DFT (r2SCAN) run on orthorhombic antimony trioxide (space group Pccn, No. 56) finished: field gradient Vzz (Sb) = -37.8 ×10²¹ V/m², field gradient's asymmetry (Sb) = 0.36, quadrupole coupling size (Sb) = 496 MHz, highest NQR line (Sb) = 145 MHz
DFT (r2SCAN) run on Sc3Rh2PtGa3 intermetallic (space group P-62m, No. 189) finished: interband ε2 (3 eV) = 16, interband ε2 (5 eV) = 8.3
r2SCAN+rVV10 shifted to the HSE06 gap run on rubidium potassium thallium chloride (Rb3KTl4Cl8) (space group R-3m, No. 166) finished: refractive index at long wavelengths = 1.79, electronic permittivity = 3.22, refractive index at 589 nm = 1.84, birefringence at long wavelengths = 0.000, birefringence at 589 nm = 0.000, Abbe number = 27
DFT (r2SCAN) run on TaCo (space group P21/m) finished: volume = 14.1 Å³ per atom
DFT (r2SCAN) run on OsAl2 (space group I4/mmm) finished: bulk modulus = 206 GPa
DFT (r2SCAN) run on NaBaEuSi3O9 (space group P212121) finished: mean Bader basin volume (Na) = 8.7 Å³, mean Bader basin volume (Ba) = 24.2 Å³, mean Bader basin volume (Eu) = 15.3 Å³, mean Bader basin volume (Si) = 2.8 Å³, mean Bader basin volume (O) = 16.3 Å³
SOGGA run on silver zinc tin telluride (Ag2ZnSnTe4) (space group I-4, No. 82), (001) in-plane biaxial strain of +1.5% finished: lowest optical phonon at the zone centre (negative if imaginary) = 27.65 cm⁻¹
DFT (r2SCAN) run on Mg5AuZn2 intermetallic (space group I4/mcm, No. 140) finished: elastic constant (C11) = 102 GPa, elastic constant (C12) = 37.4 GPa, elastic constant (C13) = 45.2 GPa, elastic constant (C33) = 64.8 GPa, elastic constant (C44) = 38.9 GPa, elastic constant (C66) = 38.3 GPa